Simulation summary

formula & space group & theory & average volume per atom [Å³/atom] \\
\hline
BiVLuO & Pmma & r²SCAN+D3(BJ) & 20.7 \\